{"compound": "Cr", "space_group": "Im3̄m", "method": "GGA-PBEsol", "unit cell volume [Å³]": 22.22, "number of atoms in the cell": 2}
{"compound": "ordered Hf₀.₅Zr₀.₅Mo₂N₃", "space_group": "R3", "method": "PET-OMat-S (machine-learned potential)", "conventional cell volume (hexagonal axes) [Å³]": 387.4, "number of atoms in the cell": 36}
{"compound": "Ag₂Ba", "space_group": "P6/mmm", "method": "HSE03", "unit cell volume (3 atoms) [Å³]": 91.88}
{"compound": "Pd₂BaAs₂", "space_group": "C2/m", "method": "PET-OMat-S (machine-learned potential)", "conventional cell volume (10 atoms) [Å³]": 217.5}
{"compound": "Ir₇Co₅", "space_group": "Cmmm", "method": "PET-OMat-S (machine-learned potential)", "volume of the unit cell (24 atoms) [Å³]": 312.7}
{"compound": "AlCaNaH₆", "space_group": "F4̄3m", "method": "r²SCAN", "unit cell volume (36 atoms) [Å³]": 364.3, "volume per atom [Å³]": 10.12}
{"compound": "Ga₄P₃", "space_group": "R3̄m", "method": "rev-vdW-DF2", "unit cell volume (hexagonal axes, 21 atoms) [Å³]": 370.5}
{"compound": "CuSc₂S₂Te₂O₁₄", "space_group": "P1̄", "method": "GGA-PBEsol", "unit-cell volume (Z = 1) [Å³]": 274.6, "volume per atom [Å³]": 13.08}
{"compound": "In₂AgSc", "space_group": "Fm3̄m", "method": "SevenNet-l3i5 (machine-learned potential)", "volume of the unit cell [Å³]": 345.5, "number of atoms in the cell": 16}
{"compound": "Ga₂V₃N", "space_group": "P4₁32", "method": "PET-OMat-S (machine-learned potential)", "cell volume V (24 atoms) [Å³]": 288.1}
{"compound": "YB₁₂", "space_group": "Fm3̄m", "method": "r²SCAN", "unit cell volume [Å³]": 420.2, "number of atoms in the cell": 52}
{"compound": "Cu₂SrGeSb₂", "space_group": "P3̄m1", "method": "GGA-PBEsol", "unit cell volume [Å³]": 130.9, "number of formula units Z": 1}
{"compound": "Al₂RhIrFe₂Hf₂", "space_group": "P4̄m2", "method": "r²SCAN", "unit cell volume (Z = 1) [Å³]": 115.4}
{"compound": "Bi₂Ba₂OSe₄", "space_group": "Pnma", "method": "r²SCAN", "conventional cell volume [Å³]": 1113, "number of formula units Z": 4}
{"compound": "1T-MoS₂", "method": "r2SCAN+rVV10", "volume of the unit cell (3 atoms) [Å³]": 53.58}
{"compound": "elpasolite YNaCs₂Cl₆", "method": "WC", "cell volume [Å³]": 1215, "number of atoms in the cell": 40}